{"compound": "Rb2CeNdSe4", "space_group": "P2/m", "method": "r²SCAN+rVV10", "mean Bader basin volume (Rb) [Å³]": 28.8, "mean Bader basin volume (Ce) [Å³]": 21.6, "mean Bader basin volume (Nd) [Å³]": 20.3, "mean Bader basin volume (Se) [Å³]": 40.2}
{"compound": "MgMnO(AsO4)", "space_group": "P212121", "method": "r²SCAN+U", "mean Bader basin volume (Mg) [Å³]": 5.7, "mean Bader basin volume (Mn) [Å³]": 8.1, "mean Bader basin volume (As) [Å³]": 7.6, "mean Bader basin volume (O) [Å³]": 16.1}
{"compound": "Sr2PdSn", "space_group": "Amm2", "method": "r²SCAN", "mean Bader basin volume (Sr) [Å³]": 23.1, "mean Bader basin volume (Pd) [Å³]": 38.6, "mean Bader basin volume (Sn) [Å³]": 43.9}
{"compound": "CsNa2LiH4", "space_group": "Cmcm", "method": "r²SCAN", "mean Bader basin volume (Cs) [Å³]": 36.0, "mean Bader basin volume (Na) [Å³]": 10.5, "mean Bader basin volume (Li) [Å³]": 3.9, "mean Bader basin volume (H) [Å³]": 18.4}
{"compound": "Tl4CaBr6", "space_group": "R-3c", "method": "r²SCAN+rVV10", "mean Bader basin volume (Tl) [Å³]": 32.4, "mean Bader basin volume (Ca) [Å³]": 13.3, "mean Bader basin volume (Br) [Å³]": 37.3}
{"compound": "Mo2Rh5Pt", "space_group": "Amm2", "method": "r²SCAN", "mean Bader basin volume (Mo) [Å³]": 12.5, "mean Bader basin volume (Rh) [Å³]": 14.4, "mean Bader basin volume (Pt) [Å³]": 16.5}
{"compound": "Hf4Rh3Zn", "space_group": "I4/mmm", "method": "r²SCAN", "mean Bader basin volume (Hf) [Å³]": 14.0, "mean Bader basin volume (Rh) [Å³]": 22.9, "mean Bader basin volume (Zn) [Å³]": 16.1}
{"compound": "AgIn6Bi2", "space_group": "P2_1/c", "method": "r²SCAN+rVV10", "mean Bader basin volume (Ag) [Å³]": 21.8, "mean Bader basin volume (In) [Å³]": 25.5, "mean Bader basin volume (Bi) [Å³]": 31.5}
{"compound": "Ba2ScAlS5", "space_group": "Cmc2_1", "method": "r²SCAN+rVV10", "mean Bader basin volume (Ba) [Å³]": 25.5, "mean Bader basin volume (Sc) [Å³]": 10.4, "mean Bader basin volume (Al) [Å³]": 5.4, "mean Bader basin volume (S) [Å³]": 31.3}
{"compound": "C18H14BrNO2S", "space_group": "P-1", "method": "r²SCAN+rVV10", "mean Bader basin volume (C) [Å³]": 10.3, "mean Bader basin volume (H) [Å³]": 6.3, "mean Bader basin volume (O) [Å³]": 16.4, "mean Bader basin volume (N) [Å³]": 15.2, "mean Bader basin volume (S) [Å³]": 23.0, "mean Bader basin volume (Br) [Å³]": 35.9}
{"compound": "C6H10N3O6PZn", "space_group": "P-1", "method": "r²SCAN+rVV10", "mean Bader basin volume (Zn) [Å³]": 10.8, "mean Bader basin volume (C) [Å³]": 8.2, "mean Bader basin volume (P) [Å³]": 2.8, "mean Bader basin volume (O) [Å³]": 16.7, "mean Bader basin volume (N) [Å³]": 13.5, "mean Bader basin volume (H) [Å³]": 4.2}
{"compound": "Sc5InGa6", "space_group": "Immm", "method": "r²SCAN", "mean Bader basin volume (Sc) [Å³]": 12.3, "mean Bader basin volume (In) [Å³]": 22.5, "mean Bader basin volume (Ga) [Å³]": 23.8}
{"compound": "Ba2ScMg3Sn4", "space_group": "P-4m2", "method": "r²SCAN", "mean Bader basin volume (Ba) [Å³]": 30.3, "mean Bader basin volume (Sc) [Å³]": 15.2, "mean Bader basin volume (Mg) [Å³]": 8.5, "mean Bader basin volume (Sn) [Å³]": 49.2}
{"compound": "MgAu2Al", "space_group": "P4/mmm", "method": "r²SCAN", "mean Bader basin volume (Mg) [Å³]": 5.3, "mean Bader basin volume (Au) [Å³]": 26.4, "mean Bader basin volume (Al) [Å³]": 8.3}
{"compound": "Ra3OsO6", "space_group": "I4/m", "method": "r²SCAN", "mean Bader basin volume (Ra) [Å³]": 27.0, "mean Bader basin volume (Os) [Å³]": 10.1, "mean Bader basin volume (O) [Å³]": 14.5}
{"compound": "Ba2MnPtO6", "space_group": "P-3m1", "method": "r²SCAN+U", "mean Bader basin volume (Ba) [Å³]": 23.6, "mean Bader basin volume (Mn) [Å³]": 6.5, "mean Bader basin volume (Pt) [Å³]": 12.6, "mean Bader basin volume (O) [Å³]": 13.1}
{"compound": "KAg2MoBr8", "space_group": "P-1", "method": "r²SCAN+U+rVV10", "mean Bader basin volume (K) [Å³]": 22.3, "mean Bader basin volume (Ag) [Å³]": 19.9, "mean Bader basin volume (Mo) [Å³]": 14.6, "mean Bader basin volume (Br) [Å³]": 32.8}
{"compound": "PaIr3", "space_group": "Pm-3m", "method": "r²SCAN", "mean Bader basin volume (Pa) [Å³]": 15.9, "mean Bader basin volume (Ir) [Å³]": 17.1}
{"compound": "Nb2NiSeS4", "space_group": "Cmcm", "method": "r²SCAN+rVV10", "mean Bader basin volume (Ni) [Å³]": 11.7, "mean Bader basin volume (Nb) [Å³]": 12.0, "mean Bader basin volume (Se) [Å³]": 25.8, "mean Bader basin volume (S) [Å³]": 24.8}
{"compound": "SrV(PO4)2", "space_group": "C2/m", "method": "r²SCAN+U", "mean Bader basin volume (Sr) [Å³]": 17.6, "mean Bader basin volume (V) [Å³]": 6.8, "mean Bader basin volume (P) [Å³]": 2.8, "mean Bader basin volume (O) [Å³]": 15.1}
{"compound": "Ba4Zn3Ga2", "space_group": "C2/m", "method": "r²SCAN", "mean Bader basin volume (Ba) [Å³]": 36.1, "mean Bader basin volume (Zn) [Å³]": 27.4, "mean Bader basin volume (Ga) [Å³]": 26.9}
{"compound": "chalcopyrite ZnSnN2", "method": "r²SCAN", "mean Bader basin volume (Zn) [Å³]": 11.1, "mean Bader basin volume (Sn) [Å³]": 13.9, "mean Bader basin volume (N) [Å³]": 14.4}
{"compound": "trigonal GeSb4Te7", "method": "r²SCAN+rVV10", "mean Bader basin volume (Ge) [Å³]": 20.2, "mean Bader basin volume (Sb) [Å³]": 25.7, "mean Bader basin volume (Te) [Å³]": 36.7}
{"compound": "C4H12ORe", "space_group": "C2/c", "method": "r²SCAN+rVV10", "mean Bader basin volume (Re) [Å³]": 14.0, "mean Bader basin volume (H) [Å³]": 6.3, "mean Bader basin volume (C) [Å³]": 11.6, "mean Bader basin volume (O) [Å³]": 18.8}
{"compound": "MgRh2Ga", "space_group": "Fm-3m", "method": "r²SCAN", "mean Bader basin volume (Mg) [Å³]": 4.8, "mean Bader basin volume (Rh) [Å³]": 19.3, "mean Bader basin volume (Ga) [Å³]": 12.1}
{"compound": "Yb3SbBr3", "space_group": "Pm-3m", "method": "r²SCAN+rVV10", "mean Bader basin volume (Yb) [Å³]": 17.7, "mean Bader basin volume (Sb) [Å³]": 44.2, "mean Bader basin volume (Br) [Å³]": 38.4}
{"compound": "Rb5IO6", "space_group": "C2/m", "method": "r²SCAN", "mean Bader basin volume (Rb) [Å³]": 26.1, "mean Bader basin volume (I) [Å³]": 8.9, "mean Bader basin volume (O) [Å³]": 16.2}
{"compound": "SrIrZn2", "space_group": "R3m", "method": "r²SCAN", "mean Bader basin volume (Sr) [Å³]": 21.3, "mean Bader basin volume (Ir) [Å³]": 30.0, "mean Bader basin volume (Zn) [Å³]": 18.5}
{"compound": "Y4ScS5", "space_group": "I4/mmm", "method": "r²SCAN", "mean Bader basin volume (Y) [Å³]": 15.0, "mean Bader basin volume (Sc) [Å³]": 11.8, "mean Bader basin volume (S) [Å³]": 26.6}
{"compound": "Au5Sn7", "space_group": "C2/m", "method": "r²SCAN", "mean Bader basin volume (Au) [Å³]": 25.9, "mean Bader basin volume (Sn) [Å³]": 23.1}
{"compound": "Ta4ZnGeC2", "space_group": "P-6m2", "method": "r²SCAN", "mean Bader basin volume (Ta) [Å³]": 13.5, "mean Bader basin volume (Zn) [Å³]": 18.4, "mean Bader basin volume (Ge) [Å³]": 18.7, "mean Bader basin volume (C) [Å³]": 11.2}
{"compound": "Ca2AgSb", "space_group": "P4/mmm", "method": "r²SCAN+rVV10", "mean Bader basin volume (Ca) [Å³]": 14.8, "mean Bader basin volume (Ag) [Å³]": 33.0, "mean Bader basin volume (Sb) [Å³]": 41.8}